compound & space group & theory & result \\
\hline
MgCdO2 & P4/mmm & GGA-PBEsol & unit cell volume 46.36 Å³; number of formula units Z 1; volume per atom 11.59 Å³ \\
Ta$_{3}$Co$_{7}$RuAl & P3m1, no. 156 & HSE06 hybrid DFT & unit cell volume (Z = 1) 162.2 Å³ \\
Sr$_{2}$Pt$_{3}$LiAs$_{4}$ & P$\bar{4}$m2, no. 115 & HSEsol & unit cell volume (10 atoms) 193.3 Å³ \\
LuMgTiH$_{7}$ & C222$_{1}$, no. 20 & r2SCAN+rVV10 & conventional cell volume 649.6 Å³; number of formula units Z 8 \\
SrPd3O6 & Cmmm & r2SCANh & conventional cell volume (20 atoms) 238.6 Å³ \\
Zn$_{6}$P$_{3}$As & R$\bar{3}$m, no. 166 & PET-OMat-S (machine-learned potential) & unit cell volume (hexagonal axes, 30 atoms) 578.7 Å³ \\
Pt$_{3}$TiNi$_{2}$Al$_{9}$ & R3, no. 146 & EAM (force field) & unit cell volume (hexagonal axes) 746.8 Å³; number of formula units Z 3 \\
In$_{2}$AlSb$_{2}$As & I$\bar{4}$m2, no. 119 & PET-OMAD-S (machine-learned potential) & cell volume V (Z = 2) 366.4 Å³ \\
Mn$_{2}$Fe$_{2}$Co$_{2}$GaAl & P$\bar{4}$m2, no. 115 & r2SCAN meta-GGA & unit-cell volume (8 atoms) 96.32 Å³ \\
Tl4SnSe2S2 & P-1 & r2SCAN+rVV10 & unit cell volume (18 atoms) 537.3 Å³; volume per atom 29.85 Å³ \\
Mg$_{2}$Pb$_{3}$S$_{4}$Se & R$\bar{3}$m, no. 166 & PET-MAD-S 1.6 (machine-learned potential) & unit-cell volume (hexagonal axes, 30 atoms) 704.4 Å³; volume per atom 23.48 Å³ \\
Au$_{3}$In$_{3}$Sb & R$\bar{3}$, no. 148 & MACE-MPA-0 (machine-learned potential) & unit cell volume (hexagonal axes) 1072 Å³; number of formula units Z 6 \\